DFT results

CrMnPt6 (space group P4/mmm) was studied in DFT-r2SCAN, where its fractional change in magnetic moment per fractional change in volume equals 0.60 and its K equals 231 GPa. monoclinic Co1 Ga1 Y4 (space group C2/c) was studied in DFT-r2SCAN, where its fractional change in magnetic moment per fractional change in volume equals 1.21 and its K equals 47.5 GPa. Within DFT-r2SCAN, rhombohedral Co8 Sc3 Zr1 (space group R3m) is found to have a fractional change in magnetic moment per fractional change in volume of 1.58 and a K of 145 GPa. Within DFT-r2SCAN, hexagonal Ca1 Co6 P4 (space group P-6m2) is found to have a fractional change in magnetic moment per fractional change in volume of 4.24 and a K of 189 GPa.